| Formula | Symmetry | Theory | Result |
|---|---|---|---|
| tetragonal HgGeBi2 | I-42d | GGA-PBEsol | conventional cell volume (16 atoms) 551.2 Å³ |
| GeSc4Te7 | P-3m1 | r²SCAN+rVV10 | volume of the unit cell 353.5 Å³; number of atoms in the cell 12 |
| HfTaTi2O8 | Cmm2 | GGA-PBEsol | unit cell volume (Z = 2) 270.5 Å³ |
| monoclinic Ga2PSb | Cm | GGA-PBEsol | unit cell volume 383.3 Å³; number of formula units Z 4; volume per atom 23.96 Å³ |
| SiO2 | I-42d | r²SCAN | volume of the conventional unit cell 179.2 Å³; number of atoms in the cell 12 |
| rhombohedral Sn2HfPbO6 | R3 | r²SCAN+rVV10 | unit cell volume (hexagonal axes) 522.1 Å³; number of atoms in the cell 30 |
| IrB | Cmcm | LDA | unit-cell volume (8 atoms) 80.51 Å³; volume per atom 10.06 Å³ |
| tetragonal ordered Zr0.5Ti0.5O2 | I-4m2 | GGA-PBEsol | unit cell volume 152.6 Å³; number of atoms in the cell 12 |
| monoclinic HfSnO4 | P2/c | GGA-PBEsol | conventional cell volume (Z = 2) 144.4 Å³; volume per atom 12.03 Å³ |
| trigonal AuGaSSe | P-3m1 | PBE+D3(BJ) | unit cell volume 168.2 Å³; number of formula units Z 2 |
| tetragonal Ta5Co | P4/mmm | r²SCAN-L | volume of the conventional unit cell 101.2 Å³; number of atoms in the cell 6; volume per atom 16.87 Å³ |
| orthorhombic Ca2Pd3Pt3Al4 | Cmmm | LDA | volume of the conventional unit cell (Z = 2) 409.1 Å³ |